## ordered Zr₀.₇₅Ti₀.₂₅Si (space group Pm)
r2SCAN results
modulus of rigidity: 98.5 GPa
modulus of elasticity: 242 GPa
Poisson's ratio (μ): 0.23
crystal density: 5.30 g/cm3
inverse volume compressibility: 149 GPa
universal anisotropic index: 0.33

## ScHfFeRu (space group P4mm)
r2SCAN results
Sc 3d electron count per atom (filled states): 1.9
occupied Sc 3d band centre relative to EF: -1.78 eV
Hf 5d electron count per atom (filled states): 3.1
occupied Hf 5d band centre relative to EF: -2.42 eV
Fe 3d electron count per atom (filled states): 6.8
occupied Fe 3d band centre relative to EF: -1.90 eV

## ZrNb₂AlC₂ (space group P6₃/mmc), partner: Zn(0001)
r2SCAN+rVV10 results
interfacial adhesion work W_adh with Zn(0001) at the r²SCAN+rVV10 level: 3.74 J/m2

## Pt₃Au (space group Pm3̄m)
LAK results
ΔHf: 0.1 eV per atom

## Tl2ScP2S7 (space group C2)
r2SCAN+rVV10 results
ΔHf: -0.8 eV per atom

## Ba₃ZnO₄ (space group R3̄c)
DD-PBE0 results
calculated smallest valence-to-conduction band gap at the same k-point: 4.028 eV

## Cu5Cl7 (space group P-1)
HSE06 results
calculated bandgap: 0.0 eV

## LiCuIn2Te4 (space group I-4)
r2SCAN+rVV10 shifted to the HSE06 gap results
zero-frequency electronic refractive index: 2.86
ion-clamped dielectric constant: 8.18
n at 589 nm: 3.45
long-wavelength refractive-index anisotropy: 0.054
optical anisotropy Δn (589 nm): 0.124
photon energy at which the direct absorption coefficient reaches 1 μm⁻¹: 1.61 eV

## MgCoAl₃ (space group Pnma)
r2SCAN results
partial DOS of Co 3d states at EF per eV and Co atom: 1.07
partial DOS of Al 3p states at EF per eV and Al atom: 0.45

## BaMg2(AsO4)2 (space group R-3)
r2SCAN results
elastic constant C11: 192 GPa
elastic constant C12: 61.5 GPa
elastic constant C13: 35.0 GPa
elastic constant C33: 56.6 GPa
elastic constant C44: 45.2 GPa
elastic constant C14: -6.0 GPa

## CoIr (space group P6₃/mmc)
r2SCAN results
remark: not an altermagnet
current spin polarization along the optimal direction: 0.00 %
maximum altermagnetic splitting ΔE_max: 0.00 eV
avg. altermagnetic splitting ΔE_avg: 0.000 eV

## ScNbCo2Bi2 (space group Pmn21), at 300 K
r2SCAN results
κph ∥ a: 11 W/mK
κL,b: 9.6 W/mK
κ_lat (c axis): 12 W/mK

## Sc₂Ir₅InSi₂ (space group P4/mbm)
r2SCAN results
In quadrupolar coupling constant CQ (absolute value): 29.6 MHz
highest-frequency In NQR line: 4.93 MHz
zz component of the Si electric-field-gradient tensor in its principal axis system: -1.98 ×10²¹ V/m²

## Sr2MgH6 (space group P-3m1), La on Sr's site, in equilibrium with the phases into which the crystal would decompose
r2SCAN with HSE06 band edges results
remark: further charges may be stable
defect formation enthalpy with the Fermi energy at midgap: -0.42 eV

## CsBC₃BrF₉(210) (space group P2₁3), terminated by F (out of CsBF₂) over F (out of CF₄), CF (out of C₂F), F (out of 4 F), F, C, F (out of BF), B (out of BF), CsBr₂F₂, F, CF, 3 F (out of 4 F), C (out of C₂F), CF₃ (out of CF₄), CsBF₂, C₂F₂, CsBF (out of CsBF₂) and CF₄, from the bulk band edges
r2SCAN results
surface electron affinity: 1.3 eV

## Cu2ZnSnSe3Te (space group Cm), +2.4% biaxial strain in the (001) plane
PET-MAD-S 1.6 (machine-learned potential) results
average volume per atom: 25 Å³/atom

## tetragonal GeO₂(100) grown on MgB₇(011)
r2SCAN+rVV10 results
W_sep: 2.00 J/m2
shortest film–substrate distance: 1.49 Å
interfacial dipole shift: 0.493 eV

## Y₃Au₄Al₂ (space group Amm2)
r2SCAN results
mean Bader atomic volume of yttrium: 15.2 Å³
mean Bader atomic volume of gold: 29.8 Å³
mean Bader atomic volume of aluminum: 12.1 Å³

## zinc telluride, iron interstitial
HSE06 results
charge-state transition level (2+/+) referenced to the VBM: 0.33 eV
charge-state transition level (2+/+) under the CBM: 1.99 eV

## NbSiO4 (space group I41/amd)
r2SCAN results
modulus of rigidity: 86.8 GPa
modulus of elasticity: 230 GPa
Poisson's ratio (μ): 0.32
crystal density: 4.80 g/cm3
inverse volume compressibility: 210 GPa
universal anisotropic index: 6.2

## Sc₂InAlC (space group P4/mmm)
r2SCAN results
In quadrupolar coupling constant CQ (absolute value): 80.8 MHz
highest-frequency In NQR line: 13.5 MHz
zz component of the Al electric-field-gradient tensor in its principal axis system: -4.99 ×10²¹ V/m²
asymmetry parameter η of the Al EFG tensor: 0.00
Al quadrupolar coupling constant CQ (absolute value): 17.7 MHz
highest-frequency Al NQR line: 5.30 MHz

## Hf₂N₂Se (space group P6₃/mmc), self-localized hole
r2SCAN results
remark: no self-trapped carrier was found
self-trapping energy EST: 0.00 eV

## Ra(110) contact to cubic C(110)
r2SCAN+rVV10 with HSE06 band edges results
remark: this method failed a lab check: a barrier's change between two metals on one substrate
Ec − EF at the interface: 3.82 eV
EF − Ev at the interface: 1.48 eV

## Lu₂WO₆ (space group P2/c), temperature: 600 K
r2SCAN results
median mean free path of heat-carrying phonons: 21 nm
median group velocity of heat-carrying phonons: 2.7 km/s
median heat-carrier lifetime: 7.2 ps